DFT results

Formula & Space group & Functional & Remark & net magnetic moment [μB per formula unit] \\
\hline
SrScAlO$_{4}$ & Pnma & HSE06 hybrid DFT & - & 0.00 \\
CrNb5O4 & P4/mmm & r2SCAN meta-GGA & - & 0.00 \\
Mg$_{2}$Rh$_{2}$B & Immm & r2SCAN meta-GGA & - & 0.00 \\
Ga4Al2O9 & C2/m & r2SCAN meta-GGA & - & 0.00 \\
CuFeRh$_{2}$O$_{5}$ & P6$_{3}$/mmc & r2SCAN+U & - & 0.00 \\
PuIn$_{3}$ & Pm$\bar{3}$m & r2SCAN meta-GGA & not the ground state & 5.57 \\
CoPt$_{3}$Ni$_{2}$ & Cmmm & r2SCAN meta-GGA & - & 4.97 \\
SmZn$_{2}$Ge$_{2}$ & I4/mmm & DFT (PBE) & 4f moments left out & 0.00 \\